{"compound": "IrTi₄Zr", "space_group": "C2/m", "method": "DFT (PBEsol)", "conventional cell volume [Å³]": 200.1, "number of formula units Z": 2}